{"compound": "Pu2BrCl4", "space_group": "R-3m, no. 166", "method": "r2SCAN+U", "average QTAIM atomic volume of Pu [Å3]": 22.2, "average QTAIM atomic volume of Br [Å3]": 42.0, "average QTAIM atomic volume of Cl [Å3]": 28.8}
{"compound": "TaGa3", "space_group": "Imm2", "method": "r2SCAN meta-GGA", "average QTAIM atomic volume of Ta [Å3]": 16.5, "average QTAIM atomic volume of Ga [Å3]": 16.1}
{"compound": "KAgTiSe3", "space_group": "P21/m, no. 11", "method": "r2SCAN+rVV10", "average QTAIM atomic volume of K [Å3]": 20.8, "average QTAIM atomic volume of Ag [Å3]": 19.0, "average QTAIM atomic volume of Ti [Å3]": 9.9, "average QTAIM atomic volume of Se [Å3]": 31.0}
{"compound": "LaAu3Al4", "space_group": "P4/mmm, no. 123", "method": "r2SCAN meta-GGA", "average QTAIM atomic volume of La [Å3]": 22.2, "average QTAIM atomic volume of Au [Å3]": 34.3, "average QTAIM atomic volume of Al [Å3]": 8.5}
{"compound": "Ca2Pt3CuAs4", "space_group": "P-4m2, no. 115", "method": "r2SCAN meta-GGA", "average QTAIM atomic volume of Ca [Å3]": 13.9, "average QTAIM atomic volume of Pt [Å3]": 23.3, "average QTAIM atomic volume of Cu [Å3]": 14.4, "average QTAIM atomic volume of As [Å3]": 19.3}
{"compound": "In5Sn6", "space_group": "C2/m", "method": "r2SCAN meta-GGA", "average QTAIM atomic volume of In [Å3]": 25.7, "average QTAIM atomic volume of Sn [Å3]": 29.8}
{"compound": "Li4PbCu3F12", "space_group": "Im-3", "method": "r2SCAN+U", "average QTAIM atomic volume of Li [Å3]": 2.8, "average QTAIM atomic volume of Pb [Å3]": 17.9, "average QTAIM atomic volume of Cu [Å3]": 9.9, "average QTAIM atomic volume of F [Å3]": 12.3}
{"compound": "Hf3Mn2Fe", "space_group": "P4/mmm, no. 123", "method": "r2SCAN meta-GGA", "average QTAIM atomic volume of Hf [Å3]": 15.5, "average QTAIM atomic volume of Mn [Å3]": 17.9, "average QTAIM atomic volume of Fe [Å3]": 17.3}
{"compound": "C8H8FNO", "space_group": "Cc, no. 9", "method": "r2SCAN+rVV10", "average QTAIM atomic volume of C [Å3]": 9.9, "average QTAIM atomic volume of H [Å3]": 6.1, "average QTAIM atomic volume of O [Å3]": 17.9, "average QTAIM atomic volume of N [Å3]": 13.4, "average QTAIM atomic volume of F [Å3]": 16.3}
{"compound": "CoPa6Cl15", "space_group": "Im-3m, no. 229", "method": "r2SCAN+U+rVV10", "average QTAIM atomic volume of Co [Å3]": 22.5, "average QTAIM atomic volume of Pa [Å3]": 21.5, "average QTAIM atomic volume of Cl [Å3]": 32.8}
{"compound": "cesium arsenic bromide", "space_group": "P-3m1, no. 164", "method": "r2SCAN+rVV10", "average QTAIM atomic volume of Cs [Å3]": 37.4, "average QTAIM atomic volume of As [Å3]": 15.9, "average QTAIM atomic volume of Br [Å3]": 36.4}
{"compound": "AmPd2Au3", "space_group": "P6/mmm", "method": "r2SCAN meta-GGA", "average QTAIM atomic volume of Am [Å3]": 22.4, "average QTAIM atomic volume of Pd [Å3]": 17.5, "average QTAIM atomic volume of Au [Å3]": 20.4}